Simulation summary

At the DFT-HSE06 level, Sn2ZrSiO8 (Cmm2, orthorhombic) shows a theoretical electronic band gap of 3.84 eV. At the r2SCAN+rVV10 shifted to the HSE06 gap level, K2PuTiTe4 (P2/m) shows a refractive index n (λ → ∞) of 2.73, a high-frequency relative permittivity of 7.47, a n(589 nm) of 2.84, a Δn(λ → ∞) of 0.575, a Δn(589 nm) of 0.415 and a direct absorption onset at α = 1 μm⁻¹ of 1.38 eV. According to DFT-r2SCAN, PbAl2MnO6 (R3, rhombohedral) (remark: not the ground state) has a ΔEf of -2.34 eV per atom. At the r2SCAN+rVV10 level, ZnLuPO (R-3m, rhombohedral) shows a crystal density of 7.66 g/cc, an energy above the convex hull of competing phases of -15 meV per atom and an E_coh of 5.22 eV per atom. According to DFT-HSE06, ordered Zn0.25Hg0.75S (R3m, rhombohedral) has a theoretical electronic band gap of 0.82 eV. At the r2SCAN+rVV10 shifted to the HSE06 gap level, UBrCl4 (P-1, triclinic) shows a refractive index at 589 nm for light polarized at 61° to b of 1.96, a refractive index at 589 nm for light polarized at 30° to b of 2.04 and a refractive index n for 589 nm light polarised at 17° to the c axis of 2.07. At the DFT-r2SCAN level, RuMgLaBaO6 (I-4, tetragonal) shows a CBM effective mass of 2.10 m₀. At the r2SCAN+rVV10 with HSE06 band edges level, the V(H) defect in C8H8Cu2N8 (P21/c, monoclinic) (on the 4e position, fractional coordinates 0.07, 0.01, 0.85) (remark: further charges may be stable) shows a charge-state transition level (0/−1) referenced to the VBM of 2.71 eV and a charge-state transition level (0/−1) under the CBM of 1.38 eV. At the DFT-r2SCAN level, Sc6AsSe3S2 (C2/m, monoclinic) shows a stiffness coefficient c11 of 159 GPa, a stiffness coefficient c12 of 52.0 GPa, a stiffness coefficient c13 of 63.8 GPa, a stiffness coefficient c22 of 159 GPa, a stiffness coefficient c23 of 65.9 GPa and a stiffness coefficient c33 of 149 GPa. According to HSE12s, a sheet of HfSSe (C2/c, monoclinic) (thickness 1 layer) has a conduction band minimum below the vacuum level of 4.95 eV. At the DFT-r2SCAN level, La5Pt4Au (Immm) shows a minimum La–Pt interatomic distance of 2.95 angstrom and a minimum La–Au interatomic distance of 3.03 angstrom. According to DFT-r2SCAN, zinc blende BeS has a wavenumber of the highest-lying longitudinal polar phonon of 674 cm⁻¹.